Ag₃GeS₄ [#31] | PET-MAD-S 1.6 (machine-learned potential) | unit cell volume (Z = 2) 358.6 Å³